Hf3Ni4Sb4 in I-42m / r2SCAN / wavenumber of the most intense infrared band: 224 cm-1 / absolute infrared intensity of the most intense band: 976 km/mol / total infrared intensity: 2286 km/mol / largest ωLO among the polar modes: 250 cm-1
Cu2Sc2O5(110) in Pna2_1 / r2SCAN / surface ionization potential (IP): 4.49 eV
Na4CeAc3S8 in R-3m / r2SCAN+rVV10 / sulfur 3p occupation number per atom: 4.8 / occupied S 3p band center relative to the valence band maximum: -2.89 eV
Y2Ir3Al in R-3m / r2SCAN / elastic stiffness constant C11: 303 GPa / elastic stiffness constant C12: 99.2 GPa / elastic stiffness constant C13: 117 GPa / elastic stiffness constant C33: 276 GPa / elastic stiffness constant C44: 43.9 GPa / elastic stiffness constant C14: 8.7 GPa